Q: What does r2SCAN+rVV10 give for the (111) facet of YCsTe4 (P4/nbm, #125)?
A: The surface energy is 0.44 J/m².

Q: What does DFT-r2SCAN give for the (001) facet of Re2Ca2NaKO10 (P4/nmm, #129)?
A: The surface energy is 0.12 J/m².